First-principles data

Task: estimate the r²SCAN result for In2GaF6 (C2/m).
Answer: In 5s projected DOS at the Fermi level (states/eV per In atom) 0.12, In 5p projected DOS at the Fermi level (states/eV per In atom) 0.081, Ga 4s projected DOS at the Fermi level (states/eV per Ga atom) 0.003, Ga 4p projected DOS at the Fermi level (states/eV per Ga atom) 0.005 and F 2p projected DOS at the Fermi level (states/eV per F atom) 0.011

Task: estimate the r²SCAN result for tetragonal ordered SrGa₂.₅Al₁.₅ (#115).
Answer: Sr 4d projected DOS at the Fermi level (states/eV per Sr atom) 0.14, Ga 4s projected DOS at the Fermi level (states/eV per Ga atom) 0.043, Ga 4p projected DOS at the Fermi level (states/eV per Ga atom) 0.17 and Al 3p projected DOS at the Fermi level (states/eV per Al atom) 0.16